{"formula": "Re2O5(SO4)2", "sg": "Pba2, #32", "xc": "r2SCAN and r2SCAN+rVV10", "remark": "signs depend on the cell's orientation", "electrooptic constant r51 [pm/V]": -8.62, "electrooptic constant r42 [pm/V]": -8.23, "electrooptic constant r23 [pm/V]": -2.51, "electrooptic constant r13 [pm/V]": -1.86, "electrooptic constant r33 [pm/V]": 1.83}
{"formula": "NiPtTe2", "sg": "P3m1, #156", "xc": "r2SCAN+rVV10", "ε_1 at 633 nm": -4.3, "imaginary permittivity ε″ at 633 nm": 17}
{"formula": "La2Pd2Au", "sg": "P4/mbm, #127", "xc": "r2SCAN", "L* value": 74, "a* coordinate in CIELAB color space": 3, "color parameter b*": 8, "CIELAB chroma": 9}
{"formula": "Sc2MgAg6", "sg": "C2/m", "xc": "r2SCAN", "ρ × λ (worst axis) [×10⁻¹⁶ Ω m²]": 20.9}
{"formula": "YScWO6", "sg": "P-31c, #163", "xc": "r2SCAN shifted to the HSE06 gap", "zero-frequency electronic refractive index": 2.10, "optical permittivity ε_opt": 4.40, "refractive index at 589 nm": 2.16, "long-wavelength Δn": 0.089, "birefringence Δn at 589 nm": 0.095, "Abbe number": 26}
{"formula": "bixbyite indium sesquioxide", "sg": "Ia-3, #206", "case": "complex formed by a substitutional Zn impurity at the In site and a vacant In site (Zn_In–Va_In)", "xc": "PBE0", "remark": "the host may rearrange around Zn_In–v_In(0); the host may rearrange around v_In(+1)", "pairing energy for Zn_In′ + Va_In^{•} → (Zn_In-Va_In)^{×} (positive means attraction) [eV]": 1.34}
{"formula": "silicon monoselenide", "sg": "Cmc21, #36", "case": "holes", "xc": "HSE06+SOC", "Seebeck coefficient (1e+18 cm⁻³ doping, 300 K) [μV/K]": 514, "Seebeck coefficient (1e+19 cm⁻³ doping, 300 K) [μV/K]": 317, "Seebeck coefficient (1e+20 cm⁻³ doping, 300 K) [μV/K]": 133, "Seebeck coefficient (1e+21 cm⁻³ doping, 300 K) [μV/K]": 28}
{"formula": "AlB2-type YSi2(10-11) grown on SrCO3(101)", "xc": "r2SCAN+rVV10", "remark": "this method failed a lab check: work of separation", "ideal work of separation [J m⁻²]": 0.49}